DFT results

According to r2SCAN+rVV10 and r2SCAN, ordered BaSe1.5S0.5 [P1, #1] (remark: signs depend on the cell's orientation) has a piezoelectric stress coefficient (e11) of -0.01 C/m², a piezoelectric stress coefficient (e12) of -0.03 C/m², a piezoelectric stress coefficient (e13) of -0.01 C/m², a piezoelectric stress coefficient (e14) of 0.03 C/m², a piezoelectric stress coefficient (e15) of -0.10 C/m² and a piezoelectric stress coefficient (e16) of 0.04 C/m².
At the r2SCAN+U and HSE06 level, NiCo4VS8 [R3m] (remark: signs depend on the cell's orientation) shows a piezoelectric stress coefficient (e11) of -0.38 C/m², a piezoelectric stress coefficient (e12) of -0.27 C/m², a piezoelectric stress coefficient (e13) of 0.20 C/m², a piezoelectric stress coefficient (e15) of -0.12 C/m², a piezoelectric stress coefficient (e24) of -0.14 C/m² and a piezoelectric stress coefficient (e26) of -0.36 C/m².
At the r2SCAN+rVV10 and r2SCAN level, ordered Mg0.5Zn0.5Se [P3m1, #156] (remark: signs depend on the cell's orientation) shows a piezoelectric stress coefficient (e15) of 0.14 C/m², a piezoelectric stress coefficient (e22) of 0.15 C/m², a piezoelectric stress coefficient (e31) of 0.14 C/m² and a piezoelectric stress coefficient (e33) of -0.24 C/m².
At the r2SCAN+rVV10 and r2SCAN level, ZnBeTe2 [Cm, #8] (remark: signs depend on the cell's orientation) shows a piezoelectric stress coefficient (e11) of -0.10 C/m², a piezoelectric stress coefficient (e12) of 0.04 C/m², a piezoelectric stress coefficient (e13) of 0.07 C/m², a piezoelectric stress coefficient (e15) of -0.04 C/m², a piezoelectric stress coefficient (e24) of 0.12 C/m² and a piezoelectric stress coefficient (e26) of 0.06 C/m².
According to r2SCAN+rVV10 and r2SCAN, MgAl2Se4 [I-4, #82] (remark: signs depend on the cell's orientation) has a piezoelectric stress coefficient (e14) of 0.17 C/m², a piezoelectric stress coefficient (e15) of -0.03 C/m², a piezoelectric stress coefficient (e31) of -0.04 C/m² and a piezoelectric stress coefficient (e36) of 0.22 C/m².
At the r2SCAN+rVV10 and r2SCAN level, Ag2ScGaSe4 [I-4, #82] (remark: signs depend on the cell's orientation) shows a piezoelectric stress coefficient (e14) of 0.19 C/m², a piezoelectric stress coefficient (e15) of -0.04 C/m², a piezoelectric stress coefficient (e31) of -0.05 C/m² and a piezoelectric stress coefficient (e36) of 0.02 C/m².
At the r²SCAN level, BaLaGaO4 [P212121, #19] (remark: signs depend on the cell's orientation) shows a piezoelectric stress coefficient (e14) of 0.00 C/m², a piezoelectric stress coefficient (e25) of -0.07 C/m² and a piezoelectric stress coefficient (e36) of 0.09 C/m².
At the r2SCAN+U and HSE06 level, Ca4ZnCoSi4O14 [P-4, #81] (remark: signs depend on the cell's orientation) shows a piezoelectric stress coefficient (e14) of -0.15 C/m², a piezoelectric stress coefficient (e15) of -0.04 C/m², a piezoelectric stress coefficient (e31) of 0.02 C/m² and a piezoelectric stress coefficient (e36) of 0.11 C/m².
At the r²SCAN level, CaLaMgTaO6 [Pc, #7] (remark: signs depend on the cell's orientation) shows a piezoelectric stress coefficient (e11) of 0.21 C/m², a piezoelectric stress coefficient (e12) of -0.17 C/m², a piezoelectric stress coefficient (e13) of -0.16 C/m², a piezoelectric stress coefficient (e15) of 0.07 C/m², a piezoelectric stress coefficient (e24) of -0.06 C/m² and a piezoelectric stress coefficient (e26) of -0.10 C/m².
According to r²SCAN, Zr2ON2 [P1, #1] (remark: signs depend on the cell's orientation) has a piezoelectric stress coefficient (e11) of -0.08 C/m², a piezoelectric stress coefficient (e12) of 0.04 C/m², a piezoelectric stress coefficient (e13) of 0.03 C/m², a piezoelectric stress coefficient (e14) of -0.02 C/m², a piezoelectric stress coefficient (e15) of -0.03 C/m² and a piezoelectric stress coefficient (e16) of 0.07 C/m².
At the r2SCAN+rVV10 and r2SCAN level, Na3Sr3GaP4 [P63mc, #186] (remark: signs depend on the cell's orientation) shows a piezoelectric stress coefficient (e15) of -0.02 C/m², a piezoelectric stress coefficient (e31) of 0.19 C/m² and a piezoelectric stress coefficient (e33) of -0.40 C/m².
At the r2SCAN+rVV10 and r2SCAN level, KTbGeS4 [P21] (remark: signs depend on the cell's orientation) shows a piezoelectric stress coefficient (e34) of -0.06 C/m² and a piezoelectric stress coefficient (e36) of 0.03 C/m².
According to r²SCAN, ordered CdSiAs1.5P0.5 [C2, #5] (remark: signs depend on the cell's orientation) has a piezoelectric stress coefficient (e14) of 0.12 C/m², a piezoelectric stress coefficient (e16) of 0.01 C/m², a piezoelectric stress coefficient (e21) of 0.12 C/m², a piezoelectric stress coefficient (e22) of -0.03 C/m², a piezoelectric stress coefficient (e23) of -0.15 C/m² and a piezoelectric stress coefficient (e25) of -0.07 C/m².
At the r2SCAN+rVV10 and r2SCAN level, CdAs2 [I4122, #98] (remark: signs depend on the cell's orientation) shows a piezoelectric stress coefficient (e14) of -0.20 C/m².
At the r²SCAN level, CsSbClF3 [I-42m, #121] (remark: signs depend on the cell's orientation) shows a piezoelectric stress coefficient (e14) of 0.42 C/m² and a piezoelectric stress coefficient (e36) of 0.01 C/m².
At the r2SCAN+rVV10 and HSE06 level, VP2S6 [P1] (remark: signs depend on the cell's orientation) shows a piezoelectric stress coefficient (e31) of 0.00 C/m², a piezoelectric stress coefficient (e32) of -0.01 C/m², a piezoelectric stress coefficient (e33) of 0.03 C/m², a piezoelectric stress coefficient (e34) of 0.01 C/m², a piezoelectric stress coefficient (e35) of 0.01 C/m² and a piezoelectric stress coefficient (e36) of -0.08 C/m².
According to r²SCAN, Ag2GaBO4 [I-4] (remark: signs depend on the cell's orientation) has a piezoelectric stress coefficient (e14) of 0.21 C/m², a piezoelectric stress coefficient (e15) of -0.12 C/m², a piezoelectric stress coefficient (e31) of -0.57 C/m² and a piezoelectric stress coefficient (e36) of 0.14 C/m².
According to r2SCAN+rVV10 and r2SCAN, SeS2 [C2, #5] (remark: signs depend on the cell's orientation) has a piezoelectric stress coefficient (e14) of 0.01 C/m², a piezoelectric stress coefficient (e16) of -0.16 C/m², a piezoelectric stress coefficient (e21) of -0.16 C/m², a piezoelectric stress coefficient (e22) of 0.52 C/m², a piezoelectric stress coefficient (e23) of 0.07 C/m² and a piezoelectric stress coefficient (e25) of 0.03 C/m².
According to r2SCAN+rVV10 and r2SCAN, In2TeS5 [P1] (remark: signs depend on the cell's orientation) has a piezoelectric stress coefficient (e21) of -0.28 C/m², a piezoelectric stress coefficient (e22) of 0.23 C/m², a piezoelectric stress coefficient (e23) of -0.04 C/m², a piezoelectric stress coefficient (e24) of -0.09 C/m², a piezoelectric stress coefficient (e25) of 0.09 C/m² and a piezoelectric stress coefficient (e26) of -0.09 C/m².
At the r²SCAN level, Hf2ZrGeO8 [I-42m] (remark: signs depend on the cell's orientation) shows a piezoelectric stress coefficient (e14) of 2.85 C/m² and a piezoelectric stress coefficient (e36) of 0.79 C/m².
At the r²SCAN level, rhombohedral Zn3B7O13Cl boracite (remark: signs depend on the cell's orientation) shows a piezoelectric stress coefficient (e15) of -0.18 C/m², a piezoelectric stress coefficient (e22) of 0.34 C/m², a piezoelectric stress coefficient (e31) of 0.05 C/m² and a piezoelectric stress coefficient (e33) of 0.43 C/m².
According to r²SCAN, MgPtO3 [R3c, #161] (remark: signs depend on the cell's orientation) has a piezoelectric stress coefficient (e15) of -0.32 C/m², a piezoelectric stress coefficient (e22) of -0.26 C/m², a piezoelectric stress coefficient (e31) of -0.33 C/m² and a piezoelectric stress coefficient (e33) of 0.22 C/m².
According to r2SCAN+U and HSE06, Mn2FeTaO6 [R3, #146] (remark: signs depend on the cell's orientation) has a piezoelectric stress coefficient (e11) of -0.03 C/m², a piezoelectric stress coefficient (e14) of 0.20 C/m², a piezoelectric stress coefficient (e15) of 1.04 C/m², a piezoelectric stress coefficient (e22) of 0.61 C/m², a piezoelectric stress coefficient (e31) of 0.30 C/m² and a piezoelectric stress coefficient (e33) of 2.00 C/m².
At the r2SCAN+rVV10 and r2SCAN level, ordered GaSb0.75As0.25 [I-42m, #121] (remark: signs depend on the cell's orientation) shows a piezoelectric stress coefficient (e14) of -0.24 C/m² and a piezoelectric stress coefficient (e36) of -0.24 C/m².